Calculated properties

Q: What does DFT-r2SCAN give for W2MoCoB3 (space group No. 63)?
A: The B 2p orbital occupancy per atom is 2.6 and the EF-referenced center of mass of the occupied B 2p partial DOS is -5.32 eV.